Computed values

[PET-OMat-S (machine-learned potential)] NiCu2 in P-3m1: unit cell volume (Z = 1) = 34.05 Å³
[r2SCAN+U+rVV10] monoclinic WBr₂Cl₂ in C2/m, No. 12: unit cell volume = 537.6 Å³, number of atoms in the cell = 20, volume per atom = 26.88 Å³
[LAK] hcp Hf in P6₃/mmc, No. 194: unit cell volume = 46.71 Å³, number of atoms in the cell = 2
[PET-OMat-S (machine-learned potential)] rhombohedral CdAlAsSe in R3m, No. 160: unit cell volume (hexagonal axes) = 314.9 Å³, number of formula units Z = 3
[MACE-MPA-0 (machine-learned potential)] monoclinic BaUTe₄ in C2/m, No. 12: unit cell volume (24 atoms) = 840.1 Å³
[PBEsol] rhombohedral SrSn₂As₂ in R3̄m, No. 166: unit cell volume (hexagonal axes) = 406.9 Å³, number of formula units Z = 3, volume per atom = 27.13 Å³
[rVV10] tetragonal NbCo₂Fe in P4/mmm, No. 123 (remark: not the ground state): unit cell volume = 52.36 Å³, number of formula units Z = 1
[OFR2] cubic HfTaNbAu in F4̄3m, No. 216: unit cell volume (16 atoms) = 287.5 Å³
[r2SCAN-L] Mg2CoCu3 in R-3m: unit cell volume (hexagonal axes, Z = 3) = 248.6 Å³
[PBE] tetragonal Sn₂STe in P4/mmm, No. 123: unit cell volume = 117.2 Å³, number of formula units Z = 1
[HSE06] rhombohedral CsLi(BF₄)₂ in R3̄, No. 148: unit cell volume (hexagonal axes, 36 atoms) = 537.1 Å³, volume per atom = 14.92 Å³
[MACE-MPA-0 (machine-learned potential)] trigonal Sr₂CdZnO₂Se₂ in P3m1, No. 156: unit cell volume = 179.8 Å³, number of formula units Z = 1
[r2SCAN+U+rVV10] TiCl2F in I41md: unit cell volume = 364.3 Å³, number of atoms in the cell = 16
[HSE06+D3] orthorhombic SiS₂ in Ibam, No. 72: unit cell volume (12 atoms) = 313.4 Å³, volume per atom = 26.11 Å³
[WC] hexagonal KLiTe in P6̄m2, No. 187: unit cell volume = 94.06 Å³, number of atoms in the cell = 3
[r2SCAN] orthorhombic ZrPdSi in Pnma, No. 62: unit cell volume (Z = 4) = 197.1 Å³